Calculated properties

optB86b-vdW predicts that trigonal Nb<sub>2</sub>Se<sub>3</sub>S [P3m1] has an enthalpy of formation of -0.93 eV/atom.